According to lab measurements, Zn2SnO4 (spinel, Fd-3m, Z = 8, inverse spinel) has a conventional cell volume of 658.5 Å³.